{"formula": "triclinic BaF₂O₇Si₂Y₂", "sg": "P1̄, triclinic", "case": "fluorine vacancy defect, site 2i at 0.35 0.48 0.07", "xc": "r2SCAN with HSE06 band edges", "remark": "further charges may be stable", "number of unpaired spins in charge state +1": 0.00, "number of unpaired spins in charge state 0": 1, "number of unpaired spins in charge state -1": 0.00}
{"formula": "cubic AlGa₇Sb₈", "sg": "F4̄3m, cubic", "case": "vanadium substitutional on gallium, site 24g at 0.0 0.25 0.25", "xc": "r2SCAN+rVV10 with HSE06 band edges", "remark": "further charges may be stable", "number of unpaired spins in charge state 0": 2, "number of unpaired spins in charge state -1": 3}